Calculated properties

Task: estimate the DFT-HSE06 result for CsAuTe (Pmma).
Answer: calculated bandgap 1.78 eV